[TM] RhIr2Cr [P4/mmm] (remark: another spin order may be lower): net moment = 1.30 μB/formula unit